Simulation summary

Crystal, Symmetry, Case, Method, Volumetric mass density [g/cm^3]
GeSbTe3, #162, non-spin-polarized, r²SCAN+D4, 5.77